Computed values

Cu₆GaO₈Cl (space group Fm3̄m) by HSE -> maximum absolute site-projected moment within Cu spheres 0.71 μB, maximum absolute site-projected moment within O spheres 0.11 μB
intermetallic Y₅Ir₄Pd (space group P4/mmm), neutral antisite Ir on the Pd sublattice, supercell size: 40 atoms by GGA-PBEsol -> near-Fermi-level density of states (DOS, window half-width ≈ 0.4 eV) 0.466 states/eV per atom
LaYO₂Se (space group P2₁/m) by r²SCAN -> Frohlich constant for electrons 2.61, polaron binding energy E_pol (electron) 112 meV, polaron-renormalized electron effective mass 1.6 m₀, hole Fröhlich coupling constant 2.70, hole polaron binding energy 118 meV, m* (hole polaron) 1.9 m₀
BiIn2Te4 (space group P4/nnc), (110) surface, ending in half a plane of Bi over Te, from the bulk band edges by r2SCAN+rVV10 -> surface ionization energy 5.0 eV
intermetallic Pd₄Ag₇Au (space group P1̄) by r2SCAN+rVV10 -> average volume per atom 16 Å^3/atom
Ti3NbC4 (space group Cmmm), (201) surface by r²SCAN -> surface energy γ 1.6 J m-2
barium iron germanide (BaFe₂Ge₂) (space group I4/mmm), double counting: fixed, bands: r2scan, kelvin: 600 by r2SCAN+DMFT at 600 K with a fixed double counting -> relative DMFT spectral weight of the magnetic ions at the poorer gap edge (taken as 0 for no gap or a gap set by a wide band) 0.00 %
ZrSiO4 (space group I41/amd), F on O's site next to La on Zr's site by HSE (remark: F_O–La_Zr(-2) has rearranged away from the named sites; the host may rearrange around F_O–La_Zr(-2); shallow levels aren't counted) -> lowest stable charge state -2 e
In3AlSb4 (space group P-43m), Sb on Al's site by r2SCAN+rVV10 with HSE06 band edges -> (+/2+) double donor level above the valence band 0.29 eV, (+/2+) double donor level below the conduction band 0.55 eV, (0/+) donor level above the valence band 0.66 eV, (0/+) donor level below the conduction band 0.18 eV
radium aluminum hydride (RaAl₂H₆) (space group R3m) by DD-RSH-CAM -> calculated electronic band gap 3.8 eV
zinc aluminum chromium oxide (Zn₂Al₃CrO₈) (space group R3̄m) by HSE -> maximum absolute site-projected moment within Cr spheres 2.47 μB
intermetallic ErIr₂Pt (space group P4/mmm) by GGA-PBEsol -> modulus of rigidity (G) 127 GPa, elastic modulus 324 GPa
C₁₀H₁₄CoN₈O₂ (space group P1̄) by r2SCAN+rVV10 -> hole eff. mass (18° from [110]) 14 m₀, effective hole mass along a direction 16° from the a axis 42 m₀
PbSi₅C₆ (space group P4̄m2) by r²SCAN -> lowest optical-branch frequency at the BZ center (negative for an imaginary mode) 97.77 cm-1, average lattice thermal conductivity at 300 K 131.1 W/(m·K), lattice contribution to the thermal conductivity normal to the c axis at 300 K 180.4 W/(m·K), mean phonon thermal conductivity κph at 300 K, excluding phonon-isotope scattering 143.3 W/(m·K)
barium ytterbium magnesium arsenide (BaYbMgAs₂) (space group Cmc2₁) by r2SCAN+rVV10 -> intraband plasma frequency 0.65 eV, rms band velocity at the Fermi level 1.44 ×10⁵ m/s, product of electrical resistivity ρ and carrier mean free path λ 295 ×10⁻¹⁶ Ω m², minimum plasma frequency 0.40 eV, ħω_p (max) 0.94 eV, product of bulk resistivity and mean free path (ρ0λ) along the optimal axis 164 ×10⁻¹⁶ Ω m²
thallium silver telluride (TlAgTe) (space group Pnma) by HSE -> calculated electronic band gap 1.1 eV
potassium mercury cobalt chloride (KHgCoCl₅) (space group C2/c) by r2SCAN+U+rVV10 -> average net Bader charge per K atom 0.88 e, average net Bader charge per Hg atom 0.97 e, average net Bader charge per Co atom 1.23 e, average net Bader charge per Cl atom -0.62 e
TiAl3-type TaGa₃ by PBEsol+SOC -> critical temperature Tc (Coulomb pseudopotential μ* = 0.10) 0.00 K, critical temperature Tc (Coulomb pseudopotential μ* = 0.16) 0.00 K
Ba2RuBO6 (space group Fm-3m) by MACE-MPA-0 (machine-learned potential) (remark: not the ground state) -> lowest optical-branch frequency at the BZ center (negative for an imaginary mode) -710.0 cm-1
Zn₅Ga₁₆Ge₃As₂₄ (space group P2) by r²SCAN -> average volume per atom 23 Å^3/atom
hafnium zirconium nickel antimonide (Hf₂ZrNi₄Sb₄) (space group I4̄2m) by r2SCAN+SOC (remark: The undoped crystal's own electrons and holes change the coefficient by 10 μV/K or more up to 10¹⁸ per cm³ at 600 K and up to 10¹⁹ at 900 K, and the second set's often at heavier doping and lower temperature too. Those values, of which some even have their sign reversed, hang on the gap, and on giving electrons and holes the same relaxation time. HSE06 gives these bands a gap of 0.87 eV) -> intrinsic a-axis conductivity per unit relaxation time (σa/τ) at T = 600 K 0.0072 ×10¹⁸ per Ω m s, intrinsic a-axis conductivity per unit relaxation time (σa/τ) at T = 900 K 0.17 ×10¹⁸ per Ω m s, undoped electrical conductivity over relaxation time along the c axis at 600 K 0.0085 ×10¹⁸ per Ω m s, undoped electrical conductivity over relaxation time along the c axis at 900 K 0.20 ×10¹⁸ per Ω m s
InGa2As3 (space group Cc), interstitial H by DD-RSH-CAM -> (-/+) transition level above the valence band 0.95 eV, (-/+) transition level below the conduction band 0.20 eV
intermetallic Ta₅Rh (space group C2/m) by r²SCAN -> Ta 5d PDOS at EF (states/eV/Ta atom) 0.49, Rh 4d PDOS at EF (states/eV/Rh atom) 0.27
tetragonal zircon BVO by r²SCAN -> total (electronic + ionic) dielectric constant 51 [measured: BiVO4 (monoclinic scheelite): static permittivity 68 (ceramic, at microwave frequency)]
intermetallic Pt₃Ir₂Co (space group Cmmm) by PBEsol+DMFT -> highest long-lived on-site d-electron moment in the paramagnetic (PM) phase 1.182 μB, maximum instantaneous local moment of a d shell 1.781 μB, quasiparticle mass renormalisation 1.573
orthorhombic perovskite calcium titanate, interstitial Zn atom by a hydrogen-like model (on r2SCAN's band mass) (remark: a hydrogen-like estimate) -> donor level below the CBM 0.00 eV, depth of the deepest CTL from the closest band edge 0.00 eV
intermetallic LaMgPt (space group P6̄2m) by r²SCAN -> elastic constant C11 99.4 GPa, elastic constant C12 54.7 GPa, elastic constant C13 66.3 GPa, elastic constant C33 111 GPa, elastic constant C44 32.8 GPa
Mg3VBr8 (space group R-3m) by r2SCAN+U+rVV10 -> electron effective mass mn* (density of states) 2.2 m₀, effective density of states in the conduction band at 300 K 8.4e+19 per cm³, E(next same-spin CB) − E(lowest CB) 0.13 eV, hole effective mass 12 m₀, hole density-of-states effective mass 7.9 m₀, 300 K effective density of valence-band states NV 5.6e+20 per cm³
LiAlTeSe (space group Pna2₁) by HSE06+D3 -> calculated direct band gap 3.72 eV, calculated E_gap with SO coupling 3.38 eV, ρ_calc 4.00 g/cc, formation energy with respect to competing phases 7 meV per atom
CuHg₂BS₄ (space group I4̄), antisite S on the B sublattice, at the defect's most favorable μ limit by r2SCAN with HSE06 band edges -> E_f(q = +1, EF = E_VBM) 2.35 eV, E_f(q = -1, EF = E_VBM) 3.95 eV
scheelite-type europium(II) molybdate by PBEsol+U -> max. polar LO freq. 895 cm-1
Li₂PtTeSe₅ (space group P2₁/c), ISPIN = 1 by r²SCAN -> ρ_calc 6.20 g/cc, cohesive energy of the solid 3.25 eV/atom